r2SCAN+rVV10 gives YSb2 (C2/m) a spectral position of the reflectivity minimum of 520 nm and a reflectivity at the dip wavelength of 41 %.